Calculated properties

Q: What does r2SCAN give for Ti₂V₆C₄As₃P (No. 8)?
A: The average distance from P to its 6 nearest neighbors is 2.498 Å and the average distance from As to its 6 nearest neighbors is 2.530 Å.